First-principles data

AgGaAl2 [R-3m] | DFT-r2SCAN (remark: metallic, and in good metals electrons carry most of the heat) | Pugh ratio (K/G): 2.73 | longitudinal sound velocity: 4.74 km s⁻¹ | S-wave velocity V_S: 2.35 km s⁻¹ | average sound velocity: 2.64 km s⁻¹ | Debye characteristic temperature: 308 K | minimal lattice thermal conductivity (k_min): 0.81 W/m·K
TlAgRuF₆ [C2, No. 5] | DFT-r2SCAN | hole mass along the a-axis: 4.4 mₑ
BaMg₇Ag₅ [Imm2, No. 44] | DFT-r2SCAN | V/N: 21.7 Å³ per atom
Na₂CeNdSe₄ [P2/m, No. 10] | r2SCAN+rVV10 (remark: 4f levels left out) | energy above hull (E_hull): 0.0 meV atom⁻¹ | density: 4.94 g cm⁻³ | total magnetization excluding the 4f moments of neodymium: 1 μB per formula unit
VS₂ (vanadium disulfide) [C2/m, No. 12] | r2SCAN+rVV10 | exfoliation energy normalised by in-plane area: 21.5 meV Å⁻² | exfoliation energy E_exf: 65 meV atom⁻¹ | exfoliation energy from a more stable stacking: 23.8 meV Å⁻² | work function W of the 2D sheet: 5.72 eV | single-layer total magnetization: 1 μB per formula unit
K₂NaP [P6₃/mmc, No. 194] | r2SCAN+rVV10 | number of electrons in occupied 3p states per K atom: 6.0 | barycentre of the filled part of the K 3p band referenced to the valence band edge E_v: -14.64 eV | number of electrons in occupied 3p states per P atom: 4.8 | barycentre of the filled part of the P 3p band referenced to the valence band edge E_v: -0.49 eV
Y5PS5 [C2/m] | DFT-r2SCAN | C11: 148 GPa | C12: 28.3 GPa | C13: 46.2 GPa | C22: 205 GPa | C23: 28.4 GPa | C33: 158 GPa
C₁₇H₁₆BrNO₃S [P1̄, No. 2] | r2SCAN+rVV10 | effective mass of electrons: 28.00 mₑ
CsCu₄S₃ [P4/mmm, No. 123] | DFT-r2SCAN | mean imaginary part of the interband dielectric function from 800 to 2500 nm: 3.2
NiRh₄Al₅ [P4/mmm, No. 123] | DFT-r2SCAN | electric field gradient V_zz at Ni: 1.30 ×10²¹ V/m² | (V_xx − V_yy)/V_zz at the Ni site: 0.00 | absolute value of eQV_zz/h at the nickel nucleus: 5.10 MHz | highest Ni NQR frequency: 2.55 MHz
Pd₂TiIn [Fm3̄m, No. 225], double counting: fixed, kelvin: 600 | PBEsol+DMFT at 600 K with a fixed double counting | DMFT magnetic-ion character of the band-edge states (lesser of the two edge values, 0 if there is no gap or a broad band defines it): 0.00 %
Zn4BeS5 [I-4m2] | DFT-HSE06 | calculated minimum vertical gap between the valence and conduction bands: 3.76 eV | calculated band gap in the presence of spin-orbit coupling: 3.74 eV